Calculations on Ni2La3Ge7 (Cmmm) with DFT-r2SCAN yield an average volume of lanthanum atoms by Bader partitioning of 21.3 Å3, an average volume of nickel atoms by Bader partitioning of 14.4 Å3 and an average volume of germanium atoms by Bader partitioning of 21.2 Å3.
Calculations on Mo2OF8 (C2/m) with r2SCAN+U+rVV10 yield an average volume of molybdenum atoms by Bader partitioning of 9.4 Å3, an average volume of oxygen atoms by Bader partitioning of 15.9 Å3 and an average volume of fluorine atoms by Bader partitioning of 15.2 Å3.
With DFT-r2SCAN, we obtain for W5Nb6Ta (Immm) an average volume of tantalum atoms by Bader partitioning of 17.2 Å3, an average volume of niobium atoms by Bader partitioning of 14.7 Å3 and an average volume of tungsten atoms by Bader partitioning of 19.7 Å3.
With DFT-r2SCAN, we obtain for AlCu2CaS4 (I-42m) an average volume of calcium atoms by Bader partitioning of 13.6 Å3, an average volume of copper atoms by Bader partitioning of 13.9 Å3, an average volume of aluminum atoms by Bader partitioning of 4.9 Å3 and an average volume of sulfur atoms by Bader partitioning of 26.0 Å3.
Calculations on CrCo3N4 (I-42m) with DFT-r2SCAN yield an average volume of cobalt atoms by Bader partitioning of 9.4 Å3, an average volume of chromium atoms by Bader partitioning of 8.0 Å3 and an average volume of nitrogen atoms by Bader partitioning of 10.9 Å3.
Calculations on PtV2Te6 (C2/m) with r2SCAN+rVV10 yield an average volume of platinum atoms by Bader partitioning of 20.7 Å3, an average volume of vanadium atoms by Bader partitioning of 11.5 Å3 and an average volume of tellurium atoms by Bader partitioning of 31.8 Å3.
Calculations on Pt3NiW (C2/c) with DFT-r2SCAN yield an average volume of tungsten atoms by Bader partitioning of 12.8 Å3, an average volume of nickel atoms by Bader partitioning of 10.5 Å3 and an average volume of platinum atoms by Bader partitioning of 16.2 Å3.
Calculations on InTi4Ge7 (I-4m2) with DFT-r2SCAN yield an average volume of titanium atoms by Bader partitioning of 11.0 Å3, an average volume of indium atoms by Bader partitioning of 18.2 Å3 and an average volume of germanium atoms by Bader partitioning of 19.5 Å3.